Simulation summary

compound	space group	case	functional	result
hexagonal KAg<sub>3</sub>Au<sub>2</sub> intermetallic	#191	spin-orbit: if heavy	the bands' velocities (r2SCAN, with PBEsol's spin-orbit correction)	ħω_p (r²SCAN) 5.86 eV
orthorhombic DyNiSn intermetallic	#62	-	DFT (r2SCAN)	ħω_p (r²SCAN) 3.53 eV; line resistivity at 8 nm linewidth and 300 K (square cross-section, r2SCAN) 38.8 μΩ·cm; electron-phonon resistivity at 77 K in the Ziman approximation 7.49 μΩ·cm; Drude relaxation time at room temperature (r2SCAN) 10.2 fs; phonon-limited (1/ρ)(dρ/dT) at room temperature from r2SCAN 0.348 % per K; maximum-to-minimum directional resistivity ratio from the r²SCAN functional 1.96
rhombohedral Y<sub>2</sub>Ir<sub>3</sub>Si (yttrium iridium silicide)	#166	-	DFT (r2SCAN)	ħω_p (r²SCAN) 4.44 eV; line resistivity at 8 nm linewidth and 300 K (square cross-section, r2SCAN) 30.3 μΩ·cm; electrical resistivity due to phonon scattering at 77 K, calculated with Ziman's formula and the r2SCAN functional 6.12 μΩ·cm; Drude relaxation time at room temperature (r2SCAN) 7.2 fs; phonon-limited (1/ρ)(dρ/dT) at room temperature from r2SCAN 0.356 % per K; maximum-to-minimum directional resistivity ratio from the r²SCAN functional 1.99